{"compound": "CoPd5", "space_group": "R32", "system": "at 12 GPa", "method": "PET-OMat-S (machine-learned potential)", "cell volume per atom [Å³/atom]": 14}
{"compound": "Cr₅Ir", "space_group": "P4/mmm", "method": "r2SCAN meta-GGA", "11 component of the elastic stiffness tensor in Voigt notation [GPa]": 263, "12 component of the elastic stiffness tensor in Voigt notation [GPa]": 33.3, "13 component of the elastic stiffness tensor in Voigt notation [GPa]": 68.8, "33 component of the elastic stiffness tensor in Voigt notation [GPa]": 263, "44 component of the elastic stiffness tensor in Voigt notation [GPa]": 121, "66 component of the elastic stiffness tensor in Voigt notation [GPa]": 111}
{"compound": "CrPSe3S", "space_group": "C2/m", "method": "r2SCAN+rVV10", "principal EFG component Vzz at the Cr site [×10²¹ V/m²]": -2.37, "η of the EFG at Cr": 0.22, "magnitude of the Cr quadrupole coupling constant [MHz]": 8.58, "max. NQR freq. (Cr) [MHz]": 4.32, "principal EFG component Vzz at the P site [×10²¹ V/m²]": 2.19, "η of the EFG at P": 0.68}
{"compound": "Na₂TlBiCl₆", "space_group": "R3", "method": "HSE06 hybrid DFT", "calculated band-gap energy [eV]": 4.6}
{"compound": "thallium hexachloroplatinate (Tl₂PtCl₆)", "space_group": "Fm3̄m", "method": "r2SCAN+rVV10", "remark": "without LO-TO splitting", "highest Γ-point phonon frequency [1/cm]": 350}
{"compound": "BaAg₂Al₄", "space_group": "Cmmm", "method": "r2SCAN meta-GGA", "ε2 at 0.5 eV excluding the intraband (Drude) term": 69, "ε2 at 0.75 eV excluding the intraband (Drude) term": 27, "ε2 at 1 eV excluding the intraband (Drude) term": 21, "ε2 at 1.25 eV excluding the intraband (Drude) term": 25, "ε2 at 1.5 eV excluding the intraband (Drude) term": 30, "ε2 at 2 eV excluding the intraband (Drude) term": 20}
{"compound": "Hf₅MnRu₄", "space_group": "P4/mmm", "method": "r2SCAN meta-GGA", "formation energy [eV per atom]": -0.7}
{"compound": "Co₄Ni₈Zn₃Ga", "space_group": "Pm3̄m", "method": "r2SCAN meta-GGA", "crystallographic density Dx [g/cm^3]": 8.87, "cohesive energy Ec [eV per atom]": 4.04, "density of states at the Fermi level [per eV per atom]": 0.571}